Calculated properties

BaAsS3 [P21/c] by r2SCAN+rVV10 -> average on-site force constant of Ba 63 N/m, average on-site force constant of As 327 N/m, average on-site force constant of S 119 N/m
U2Rb2O7 [P21/c] by r2SCAN -> average on-site force constant of Rb 46 N/m, average on-site force constant of U 667 N/m, average on-site force constant of O 173 N/m
Ba2LuBiO6 [R-3] by r2SCAN -> average on-site force constant of Ba 88 N/m, average on-site force constant of Lu 255 N/m, average on-site force constant of Bi 490 N/m, average on-site force constant of O 147 N/m
CoMnAsO6 [C2/c] by r2SCAN+U -> average on-site force constant of Co 182 N/m, average on-site force constant of Mn 504 N/m, average on-site force constant of As 497 N/m, average on-site force constant of O 257 N/m
NZP-type NaZr2As3O12 by r2SCAN -> average on-site force constant of Na 33 N/m, average on-site force constant of Zr 380 N/m, average on-site force constant of As 817 N/m, average on-site force constant of O 278 N/m
SnNdLi [P63mc] by r2SCAN -> average on-site force constant of Li 46 N/m, average on-site force constant of Nd 80 N/m, average on-site force constant of Sn 82 N/m
LiFeSe4O10 [Pnc2] by r2SCAN+U -> average on-site force constant of Li 39 N/m, average on-site force constant of Fe 215 N/m, average on-site force constant of Se 498 N/m, average on-site force constant of O 220 N/m
Y2BaS4 [Cmcm] by r2SCAN+rVV10 -> average on-site force constant of Ba 82 N/m, average on-site force constant of Y 137 N/m, average on-site force constant of S 100 N/m
HfHo2S5 [Pnma] by r2SCAN -> average on-site force constant of Ho 119 N/m, average on-site force constant of Hf 204 N/m, average on-site force constant of S 131 N/m
CsPO2N2H4 [P43212] by r2SCAN -> average on-site force constant of Cs 37 N/m, average on-site force constant of P 983 N/m, average on-site force constant of O 338 N/m, average on-site force constant of N 689 N/m, average on-site force constant of H 261 N/m
PaCl5 [C2/c] by r2SCAN+rVV10 -> average on-site force constant of Pa 321 N/m, average on-site force constant of Cl 82 N/m
Li6PS5I [Cc] by r2SCAN -> average on-site force constant of Li 43 N/m, average on-site force constant of P 382 N/m, average on-site force constant of S 140 N/m, average on-site force constant of I 32 N/m
Bi2SiO5 [C2/c] by r2SCAN -> average on-site force constant of Bi 181 N/m, average on-site force constant of Si 685 N/m, average on-site force constant of O 219 N/m
KH2C10O8S4 [P-1] by r2SCAN -> average on-site force constant of K 38 N/m, average on-site force constant of H 110 N/m, average on-site force constant of C 699 N/m, average on-site force constant of O 444 N/m, average on-site force constant of S 314 N/m
TeSeO4 [Cc] by r2SCAN -> average on-site force constant of Te 335 N/m, average on-site force constant of Se 507 N/m, average on-site force constant of O 203 N/m
Pt5Mn [Cmmm] by r2SCAN -> average on-site force constant of Mn 126 N/m, average on-site force constant of Pt 185 N/m
MoW3Se4S4 [P-6m2] by r2SCAN+rVV10 -> average on-site force constant of W 408 N/m, average on-site force constant of Mo 383 N/m, average on-site force constant of Se 208 N/m, average on-site force constant of S 215 N/m
PtK4As2 [R-3m] by r2SCAN+rVV10 -> average on-site force constant of K 26 N/m, average on-site force constant of Pt 144 N/m, average on-site force constant of As 98 N/m
HfOS [P213] by r2SCAN -> average on-site force constant of Hf 289 N/m, average on-site force constant of O 216 N/m, average on-site force constant of S 158 N/m
ULaO2Cl2 [P4mm] by r2SCAN+U -> average on-site force constant of La 186 N/m, average on-site force constant of U 182 N/m, average on-site force constant of O 135 N/m, average on-site force constant of Cl 56 N/m
KAgF4 [I4/mcm] by r2SCAN -> average on-site force constant of K 49 N/m, average on-site force constant of Ag 497 N/m, average on-site force constant of F 123 N/m
La3CuGeSe7 [P63] by r2SCAN+rVV10 -> average on-site force constant of La 106 N/m, average on-site force constant of Cu 85 N/m, average on-site force constant of Ge 218 N/m, average on-site force constant of Se 109 N/m
Y2B3C2 [Cmmm] by r2SCAN -> average on-site force constant of Y 180 N/m, average on-site force constant of B 284 N/m, average on-site force constant of C 392 N/m
Nb16Ba3O23 [Cmmm] by r2SCAN -> average on-site force constant of Ba 83 N/m, average on-site force constant of Nb 305 N/m, average on-site force constant of O 188 N/m
Mn2Ba3S7 [I4/mmm] by r2SCAN -> average on-site force constant of Ba 57 N/m, average on-site force constant of Mn 99 N/m, average on-site force constant of S 64 N/m
GaAuZn2Te4 [I-42m] by r2SCAN+rVV10 -> average on-site force constant of Zn 84 N/m, average on-site force constant of Au 56 N/m, average on-site force constant of Ga 128 N/m, average on-site force constant of Te 130 N/m
CdCs3Cl5 [I4/mcm] by r2SCAN+rVV10 -> average on-site force constant of Cs 29 N/m, average on-site force constant of Cd 127 N/m, average on-site force constant of Cl 49 N/m
Cu2Nd2O5 [Pbam] by r2SCAN -> average on-site force constant of Nd 176 N/m, average on-site force constant of Cu 251 N/m, average on-site force constant of O 156 N/m
KZnB3O6 [P-1] by r2SCAN -> average on-site force constant of K 44 N/m, average on-site force constant of Zn 195 N/m, average on-site force constant of B 620 N/m, average on-site force constant of O 406 N/m
Y3Mg2VS8 [R-3m] by r2SCAN -> average on-site force constant of Y 152 N/m, average on-site force constant of Mg 88 N/m, average on-site force constant of V 114 N/m, average on-site force constant of S 114 N/m
ScAgS2 [P-3m1] by r2SCAN -> average on-site force constant of Ag 25 N/m, average on-site force constant of Sc 126 N/m, average on-site force constant of S 107 N/m
Mo2Ca3Si3O12 [Ia-3d] by r2SCAN+U -> average on-site force constant of Ca 127 N/m, average on-site force constant of Mo 400 N/m, average on-site force constant of Si 689 N/m, average on-site force constant of O 281 N/m